According to a learned potential, orthorhombic Rh$_{3}$SbTe in Cmcm, #63 has an energy above this phase of the lowest-lying other polymorph found by crystal structure prediction (both optimised with a machine-learned force field) of 21 meV per atom.